Simulation summary

LaOBr on ZrSe2 by r²SCAN+rVV10 with HSE06 band edges (remark: this method failed a lab check: barrier for holes) => hole barrier from the lower sheet into the upper 1.90 eV